Computed values

Ir (iridium), (0001)-cut slab, approximately 13 Å thick, with Ru on the outermost Ir sites | r²SCAN | DOS near E_F (about ±0.2 eV): 1.110 states/eV per atom
ordered CuSe0.5S1.5 (Pm, #6) | r²SCAN | elastic stiffness C44: 35.1 GPa | elastic stiffness C55: 54.1 GPa | elastic stiffness C66: 20.9 GPa | elastic stiffness C15: 5.2 GPa | elastic stiffness C25: 1.8 GPa | elastic stiffness C35: 1.7 GPa
IrSiSe (P2_1/c, #14) | r²SCAN | static ε_r: 18.6
HfZrAsP (R3m) | r²SCAN | lattice parameter along the a axis: 3.704 Å | lattice constant c: 19.30 Å | calculated density: 8.157 g/cm3 | mean nearest-neighbor separation: 2.619 Å | avg. distance from P to its 6 NNs: 2.585 Å
SnZn2 (Imm2, #44) | r²SCAN | modulus of rigidity (G): 28.3 GPa | Young's modulus: 74.3 GPa | lateral contraction ratio ν: 0.31 | calculated density: 7.09 g/cm3 | bulk modulus B: 64.7 GPa | elastic anisotropy (universal index): 0.13
InAg2Sr2 (P4/mbm, #127) | GGA-PBEsol | lowest zone-centre optic mode frequency (negative when imaginary): 32.70 cm^-1
MnBiO4 (Cmcm, #63) | r2SCAN+U shifted to the HSE06 gap | refractive index n (λ → ∞): 2.38 | optical dielectric constant: 5.68 | refractive index at 589 nm: 2.59 | zero-frequency electronic birefringence Δn(0): 0.192 | refractive-index anisotropy at 589 nm: 0.292 | photon energy hν at the 1 per micron onset of direct absorption: 2.49 eV
wurtzite-stannite Cu2ZnGeS4 (Pmn21), electrons | r2SCAN+SOC (remark: The undoped crystal's own electrons and holes change the coefficient by 10 μV/K or more up to 10¹⁸ per cm³ at 900 K, and the second set's often at heavier doping and lower temperature too. Those values hang on the gap, and on giving electrons and holes the same relaxation time. r2SCAN usually makes a gap too narrow. HSE06 gives these bands a gap of 1.77 eV) | Seebeck coefficient S at room temperature and doping concentration 1e+18 cm⁻³: -290 μV/K | Seebeck coefficient S at room temperature and doping concentration 1e+19 cm⁻³: -120 μV/K | Seebeck coefficient S at room temperature and doping concentration 1e+20 cm⁻³: -59 μV/K | Seebeck coefficient S at room temperature and doping concentration 1e+21 cm⁻³: -46 μV/K
V3BiO9 (C222_1, #20), p-type transport | r2SCAN+SOC | Seebeck coefficient S at T = 900 K and doping concentration 1e+18 cm⁻³: 792 μV/K | Seebeck coefficient S at T = 900 K and doping concentration 1e+19 cm⁻³: 593 μV/K | Seebeck coefficient S at T = 900 K and doping concentration 1e+20 cm⁻³: 394 μV/K | Seebeck coefficient S at T = 900 K and doping concentration 1e+21 cm⁻³: 193 μV/K
NbAl5 (Cm) | GGA-PBEsol | lowest zone-centre optic mode frequency (negative when imaginary): 147.3 cm^-1 | electron-phonon coupling constant λ: 0.393 | mean free path of electrons at room temperature: 9.746 nm
C15H9BrMnN3O3 (P-1, #2) | r2SCAN+rVV10 | formation enthalpy: -0.23 eV per atom
ZnSe, Ca migration by the interstitial mechanism, zinc-blende, charge +2 | RPA+ on r2SCAN's orbitals (remark: this method missed its lab check) | 3D migration barrier: 1.17 eV
AgLaSr2Te4 (P2/m, #10) | r2SCAN+rVV10 | elastic stiffness C11: 62.4 GPa | elastic stiffness C12: 26.9 GPa | elastic stiffness C13: 34.3 GPa | elastic stiffness C22: 71.4 GPa | elastic stiffness C23: 30.8 GPa | elastic stiffness C33: 63.4 GPa
BaCaSi4 (P6/mmm), 2 + 2 superlattice | r²SCAN | calculated density: 3.542 g/cm3 | mean nearest-neighbor separation: 2.676 Å | lattice parameter along the a axis: 4.079 Å | lattice constant c: 18.85 Å | avg. distance from Ba to its 12 NNs: 3.480 Å | avg. distance from Ca to its 12 NNs: 3.190 Å
AuCsBrCl2 (I4/mmm, #139) | r2SCAN+SOC | energy separation of the spin-split valence bands: 0.00 meV | linear-in-k valence-band spin-splitting parameter: 0.00 eV Å | spin-splitting energy ΔE (CB): 0.00 meV | CB spin-splitting coefficient α: 0.00 eV Å
Ba6RhPd2 (Pnnm) | r²SCAN | net magnetization: 0.04 μB/atom